First-principles data

Zn6SSe2Te3 [Pm, monoclinic], ε_biax = -3% in the (001) plane; DFT-PBEsol; longest Te–neighbour distance in the first coordination sphere 2.599 angstrom; strain perpendicular to the (001) plane 2.009 %